DFT results

Within r²SCAN+rVV10, P-62m Pd2Si(10-10) on Fm-3m PbS(100) is found to have a smallest cross-interface atomic separation of 2.32 Å.
Within r²SCAN+rVV10, In (101) (I4/mmm)/AgCl (100) (Fm$\bar{3}$m) is found to have a smallest cross-interface atomic separation of 2.85 Å and an interfacial dipole of -0.862 eV.
Fm-3m ThP(100) on R3m GeTe(11-20) was studied in r²SCAN+rVV10, where its smallest cross-interface atomic separation equals 2.44 Å and its interfacial dipole equals -1.46 eV.
Within r²SCAN+rVV10, Ni$_5$Ge$_3$ (100) (C2)/AlSb (110) (F$\bar{4}$3m) is found to have a smallest cross-interface atomic separation of 2.34 Å and an interfacial dipole of 0.43 eV.
Within r²SCAN+rVV10, Pbcn Mo2C(111) on Fm-3m RbBr(100) is found to have a smallest cross-interface atomic separation of 2.82 Å and an interfacial dipole of 1.95 eV.
Co$_2$FeAl (100) (Fm$\bar{3}$m)/CaS (100) (Fm$\bar{3}$m) was studied in r²SCAN+rVV10, where its smallest cross-interface atomic separation equals 2.49 Å and its interfacial dipole equals 1.51 eV.
Within r²SCAN+rVV10, P3121 AlPO4(10-10) on R-3m RbLuS2(10-14) is found to have a smallest cross-interface atomic separation of 2.08 Å.
Within r²SCAN+rVV10, NiSi$_3$P$_4$ (102) (I$\bar{4}$2m)/BiAlO$_3$ (11$\bar{2}$0) (R3c) is found to have a smallest cross-interface atomic separation of 1.63 Å and an interfacial dipole of 0.980 eV.
Pm-3m ScPt3(100) on P4/nmm BiOI(001) was studied in r²SCAN+rVV10, where its smallest cross-interface atomic separation equals 2.63 Å.
Within r²SCAN+rVV10, Pnma Nb2C(100) on Immm Na2PtO2(011) is found to have a smallest cross-interface atomic separation of 2.15 Å and an interfacial dipole of 2.70 eV.
Pm-3n Nb3Sn(111) on R-3m Sb2Te3(0001) was studied in r²SCAN+rVV10, where its smallest cross-interface atomic separation equals 2.83 Å and its interfacial dipole equals -1.12 eV.
Within r²SCAN+rVV10, ScSb (100) (Fm$\bar{3}$m)/Sb$_2$TeSe$_2$ (0001) (R3m) is found to have a smallest cross-interface atomic separation of 3.34 Å.
Within r²SCAN+rVV10, Ti$_2$GaC (10$\bar{1}$0) (P6$_3$/mmc)/Te (10$\bar{1}$0) (P3$_1$21) is found to have a smallest cross-interface atomic separation of 2.51 Å and an interfacial dipole of -0.32 eV.
Within r²SCAN+rVV10, BaNbO$_3$ (111) (Pm$\bar{3}$m)/GaN (11$\bar{2}$0) (P6$_3$mc) is found to have a smallest cross-interface atomic separation of 1.86 Å and an interfacial dipole of -0.34 eV.
KErS$_2$ (10$\bar{1}$4) (R$\bar{3}$m)/SiO$_2$ (100) (P4$_1$2$_1$2) was studied in r²SCAN+rVV10, where its smallest cross-interface atomic separation equals 2.11 Å.
Within r²SCAN+rVV10, Fm-3m TiC(100) on P21 HfZrO4(001) [ferroelectric hafnia (100)] is found to have a smallest cross-interface atomic separation of 1.94 Å and an interfacial dipole of -0.77 eV.
TaC (100) (Fm$\bar{3}$m)/GeTe (11$\bar{2}$0) (R3m) was studied in r²SCAN+rVV10, where its smallest cross-interface atomic separation equals 2.04 Å and its interfacial dipole equals -0.968 eV.
Within r²SCAN+rVV10, CrB (111) (Cmcm)/KCuO$_2$ (010) (Cmcm) is found to have a smallest cross-interface atomic separation of 3.19 Å and an interfacial dipole of 2.11 eV.
Ag (100) (Fm$\bar{3}$m)/Si$_3$Ge (210) (P$\bar{4}$m2) [diamond structure (310)] was studied in r²SCAN+rVV10, where its smallest cross-interface atomic separation equals 2.52 Å and its interfacial dipole equals -0.54 eV.
Within r²SCAN+rVV10, HfO$_2$ (11$\bar{1}$) (P2$_1$/c)/SiC$_2$N$_4$ (100) (Pn$\bar{3}$m) is found to have a smallest cross-interface atomic separation of 1.63 Å.
Pm-3m FeCo(110) on I4/mmm Ba3In2O6(001) was studied in r²SCAN+rVV10, where its smallest cross-interface atomic separation equals 1.84 Å and its interfacial dipole equals 1.77 eV.
Cu$_3$TaSe$_4$ (110) (P$\bar{4}$3m)/InBr (110) (Cmcm) was studied in r²SCAN+rVV10, where its smallest cross-interface atomic separation equals 2.39 Å.
Ta (110) (Im$\bar{3}$m)/Ge$_2$Sb$_2$Te$_5$ (0001) (P$\bar{3}$m1) was studied in r²SCAN+rVV10, where its smallest cross-interface atomic separation equals 2.73 Å and its interfacial dipole equals 0.45 eV.
Within r²SCAN+rVV10, Cmcm SrSn(010) on R3m Ga3PO7(11-20), fit 2 is found to have a smallest cross-interface atomic separation of 2.42 Å and an interfacial dipole of -2.07 eV.